Simulation summary

Within r²SCAN, SrRhZn (#129) is found to have a density of 6.359 g/cm³, a mean distance to the nearest neighbour of 2.770 Å, a lattice constant a of 4.306 Å, a lattice constant c of 7.209 Å and a mean distance from the Rh site to its 4 nearest neighbours of 2.547 Å.
SnMo3SiN5 (#2) was studied in r2SCAN+rVV10, where its density equals 6.46 g/cm³, its energy above competing phases equals 36 meV/atom, its cohesive energy equals 5.76 eV/atom and its states at Fermi level equals 0.07 per eV per atom.
CuBi (P21/c) was studied in optB86b-vdW, where its density equals 9.70 g/cm³ and its states at Fermi level equals 0.33 per eV per atom.
MgPb2SeTe2 (Immm) was studied in GGA-PBEsol, where its density equals 7.244 g/cm³, its mean distance to the nearest neighbour equals 2.955 Å, its lattice constant a equals 4.308 Å, its lattice constant b equals 6.311 Å, its lattice constant c equals 13.03 Å and its mean distance from the Pb site to its 6 nearest neighbours equals 3.139 Å.
Ti3WN6 (Fdd2) was studied in r²SCAN, where its density equals 6.13 g/cm³ and its cohesive energy equals 6.21 eV/atom.
Ca2MgSO6 (#225) was studied in GGA-PBEsol, where its density equals 3.926 g/cm³, its mean distance to the nearest neighbour equals 1.885 Å, its lattice constant a equals 7.327 Å and its mean distance from the Ca site to its 12 nearest neighbours equals 2.596 Å.
ScIn2N3 (#7) was studied in r²SCAN, where its density equals 6.18 g/cm³, its energy above competing phases equals 100 meV/atom, its cohesive energy equals 4.56 eV/atom and its states at Fermi level equals 0.07 per eV per atom.
Zn3Bi2 (#137) (no spin) was studied in r2SCAN+rVV10, where its density equals 7.78 g/cm³, its cohesive energy equals 1.85 eV/atom and its states at Fermi level equals 0.097 per eV per atom.
Within r²SCAN, SrInGaF6 (#149) (remark: elastically unstable) is found to have a density of 3.91 g/cm³.
Within HSE06+D3, Sc2Te2ClBr (#8) is found to have a density of 3.650 g/cm³, a mean distance to the nearest neighbour of 2.615 Å, a lattice constant a of 13.94 Å, a lattice constant b of 4.493 Å, a lattice constant c of 6.789 Å and a β of the conventional cell of 99.83 °.
Within r²SCAN, Sc5PS4 (#71) is found to have a density of 3.56 g/cm³, an energy above competing phases of 9 meV/atom, a cohesive energy of 5.59 eV/atom and a states at Fermi level of 0.47 per eV per atom.
Within r2SCAN+D3(BJ), 2H-vanadium ditelluride (#194) is found to have a density of 6.539 g/cm³, a mean distance to the nearest neighbour of 2.705 Å, a lattice constant a of 3.602 Å, a lattice constant c of 13.84 Å and a mean distance from the V site to its 6 nearest neighbours of 2.705 Å.
Within r2SCAN+U, Co2V2O7 (cobalt pyrovanadate) (#43) is found to have a density of 3.87 g/cm³ and an energy above competing phases of 21 meV/atom.
Sr2YBiSe5 (Pnma) was studied in r2SCAN+rVV10, where its density equals 5.50 g/cm³, its energy above competing phases equals 38 meV/atom and its cohesive energy equals 4.47 eV/atom.
Within r2SCAN+rVV10, Cs3SnPTe2 (#14) is found to have a density of 4.51 g/cm³, an energy above competing phases of 45 meV/atom and a cohesive energy of 2.94 eV/atom.
TiSi2O5 (P1) was studied in r2SCAN+U, where its density equals 2.85 g/cm³ and its energy above competing phases equals 71 meV/atom.
Within r2SCAN+rVV10, Rb2Zn3F8 (R-3m) is found to have a density of 4.14 g/cm³, an energy above competing phases of 93 meV/atom and a cohesive energy of 3.78 eV/atom.
Within r2SCAN+rVV10, NiAs-type RhBi (P63/mmc) is found to have a density of 12.49 g/cm³, an energy above competing phases of -27 meV/atom, a cohesive energy of 4.39 eV/atom and a states at Fermi level of 0.57 per eV per atom. Experiment gives it a density of 12.65 g/cm³ (pycnometric).
Within r²SCAN, RhCo2Ru2Al5 (P4/mmm) is found to have a density of 7.405 g/cm³, a mean distance to the nearest neighbour of 2.513 Å, a lattice constant a of 2.925 Å, a lattice constant c of 14.62 Å and a mean distance from the Ru site to its 8 nearest neighbours of 2.553 Å.
Within r2SCAN+rVV10, amorphous zinc gallium tungsten oxide (Zn0.61Ga0.26W0.13O1.39) (remark: a learned potential made the glass) is found to have a density of 5.81 g/cm³.
Within r²SCAN, Sc2MoS (#166) is found to have a density of 4.842 g/cm³, a mean distance to the nearest neighbour of 2.664 Å, a lattice constant a of 3.337 Å, a lattice constant c of 23.24 Å and a mean distance from the Mo site to its 6 nearest neighbours of 2.880 Å.
amorphous B70Si22Na8 oxide was studied in r2SCAN+rVV10 (remark: a learned potential made the glass), where its density equals 2.104 g/cm³, its Young's modulus equals 34.786 GPa, its mean coordination of the cations equals 3.476, its mean bond length equals 1.578 Å and its formation energy equals -2.626 eV/atom.
Within r²SCAN, Ba3SiO (#62) is found to have a density of 4.90 g/cm³, an energy above competing phases of -28 meV/atom and a cohesive energy of 4.13 eV/atom.
Within r2SCAN+rVV10, amorphous Si82Al10Ba8 oxynitride with 69% N (remark: a learned potential made the glass) is found to have a density of 3.240 g/cm³, a Young's modulus of 173.562 GPa, a mean coordination of the cations of 4.339, a mean bond length of 1.909 Å and a formation energy of -1.674 eV/atom.
Cd5Be2O7 (C2) was studied in r²SCAN, where its density equals 6.49 g/cm³, its energy above competing phases equals 132 meV/atom and its cohesive energy equals 3.96 eV/atom.
Within r²SCAN, V8GeSi9As6 (Pmm2) is found to have a density of 5.78 g/cm³, an energy above competing phases of 46 meV/atom, a cohesive energy of 4.60 eV/atom and a states at Fermi level of 0.36 per eV per atom.
Ba2SrAu2Al2O5 (#1) was studied in r²SCAN, where its density equals 6.37 g/cm³, its energy above competing phases equals 67 meV/atom and its cohesive energy equals 5.42 eV/atom.
Within r²SCAN, SrCa3Al4Ge4 (#187) is found to have a density of 3.59 g/cm³, an energy above competing phases of 30 meV/atom, a cohesive energy of 3.70 eV/atom and a states at Fermi level of 0.34 per eV per atom.
amorphous lanthanum tantalum aluminum oxide (La0.4Ta0.35Al0.25O1.85) was studied in r2SCAN+rVV10 (remark: a learned potential made the glass), where its density equals 6.57 g/cm³.
Within r2SCAN+rVV10, amorphous Si29Se71 (remark: a learned potential made the glass) is found to have a density of 3.391 g/cm³, a Young's modulus of 12.574 GPa, a mean coordination of 2.590, a mean bond length of 2.299 Å and a formation energy of -0.346 eV/atom.
Within r2SCAN+U, Na2CuFeO4 (P2/m) is found to have a density of 4.60 g/cm³ and an energy above competing phases of 27 meV/atom.
Within r²SCAN, V8Co (I4/mmm) is found to have a density of 6.70 g/cm³, an energy above competing phases of 4 meV/atom, a cohesive energy of 4.74 eV/atom and a states at Fermi level of 1.11 per eV per atom.